DFT results

Task: estimate the DFT (r2SCAN) result for CuPtO4 in I41md.
Answer: energy above the convex hull 61 meV atom⁻¹, cohesive energy per atom 4.00 eV atom⁻¹, DOS at the Fermi level 0.18 per eV per atom, band-structure Sommerfeld coefficient γ_band 2.58 mJ/(mol K²), density ρ 8.71 g/cc and SOC-corrected formation energy -0.534 eV atom⁻¹

Q: What does DFT (r2SCAN) give for tungsten oxide (WO3) in No. 19?
A: The S_vib at 50 K is 4.8 J/(mol K), the S_vib at 100 K is 18.4 J/(mol K), the S_vib at 200 K is 48.8 J/(mol K), the S_vib at 298 K is 75.2 J/(mol K), the S_vib at 600 K is 132.4 J/(mol K) and the S_vib at 1000 K is 180.4 J/(mol K).
Experiment gives WO3 (P21/c) a standard entropy of 75.9 J/(mol K) (298 K).

Task: estimate the DFT (r2SCAN) result for intermetallic Y2Ir2Zn15 in No. 166.
Answer: energy above the convex hull 41 meV atom⁻¹, cohesive energy per atom 2.66 eV atom⁻¹, DOS at the Fermi level 0.28 per eV per atom, band-structure Sommerfeld coefficient γ_band 12.7 mJ/(mol K²), density ρ 8.75 g/cc and SOC-corrected formation energy -0.314 eV atom⁻¹

Task: estimate the DFT (r2SCAN) result for Mg4SSe2Te in P-4m2.
Answer: lowest optical-branch frequency at the BZ center (negative for an imaginary mode) 54.39 cm-1, linear CTE α_avg (300 K) 5.929 ppm/K, Grüneisen coefficient at a temperature of 300 K 0.618, heat capacity at 300 K under constant pressure 183.20 J/(mol K) and S at 298.15 K 253.52 J/(mol K)

Q: What does PBEsol+DMFT give for Nb6C3N2 in No. 12?
A: The electronic specific-heat coefficient γ is 11.05 mJ/(mol K²).

Q: What does PBEsol+DMFT give for niobium selenide (NbSe2) in No. 8?
A: The electronic specific-heat coefficient γ is 7.899 mJ/(mol K²).
When NbSe2 (P63/mmc) is measured, the Sommerfeld coefficient is 20.49 mJ/(mol K²).

Task: estimate the PBEsol+DMFT result for intermetallic RuRh2Ag in No. 123.
Answer: electronic specific-heat coefficient γ 9.888 mJ/(mol K²)

Task: estimate the PBEsol+DMFT result for YCo2Zn in R3m.
Answer: electronic specific-heat coefficient γ 41.96 mJ/(mol K²)

Task: estimate the DFT (r2SCAN) result for intermetallic MnPt3Al in No. 15.
Answer: energy above the convex hull 71 meV atom⁻¹, cohesive energy per atom 5.55 eV atom⁻¹, DOS at the Fermi level 0.33 per eV per atom, band-structure Sommerfeld coefficient γ_band 3.85 mJ/(mol K²), density ρ 15.03 g/cc and SOC-corrected formation energy -0.744 eV atom⁻¹

Q: What does DFT (r2SCAN) give for Ag6ZnSb in P4/mmm?
A: The energy above the convex hull is 70 meV atom⁻¹, the cohesive energy per atom is 2.61 eV atom⁻¹, the DOS at the Fermi level is 0.30 per eV per atom, the band-structure Sommerfeld coefficient γ_band is 5.76 mJ/(mol K²), the density ρ is 9.65 g/cc and the SOC-corrected formation energy is 0.046 eV atom⁻¹.

Task: estimate the r2SCAN+rVV10 result for chromium tantalum selenide (CrTa3Se8) in No. 187.
Answer: energy above the convex hull 62 meV atom⁻¹, cohesive energy per atom 5.03 eV atom⁻¹, DOS at the Fermi level 0.42 per eV per atom, band-structure Sommerfeld coefficient γ_band 11.9 mJ/(mol K²) and density ρ 7.81 g/cc

Q: What does PBEsol+DMFT give for Ag2NiAu in Cmmm?
A: The electronic specific-heat coefficient γ is 9.676 mJ/(mol K²).

Q: What does PBEsol+DMFT give for intermetallic Hf2Nb3Pt in No. 166?
A: The electronic specific-heat coefficient γ is 10.734 mJ/(mol K²).

Q: What does PBEsol+DMFT give for ordered Ta0.5Nb0.5W0.5Mo0.5 in No. 65?
A: The electronic specific-heat coefficient γ is 3.046 mJ/(mol K²).

Task: estimate the PBEsol+DMFT result for Mn4GaAl in Cmmm.
Answer: electronic specific-heat coefficient γ 22.590 mJ/(mol K²)

Q: What does DFT (r2SCAN) give for intermetallic Ta5W4Zn in No. 123?
A: The energy above the convex hull is 39 meV atom⁻¹, the cohesive energy per atom is 7.39 eV atom⁻¹, the DOS at the Fermi level is 0.65 per eV per atom, the band-structure Sommerfeld coefficient γ_band is 15.3 mJ/(mol K²), the density ρ is 17.03 g/cc and the SOC-corrected formation energy is -0.074 eV atom⁻¹.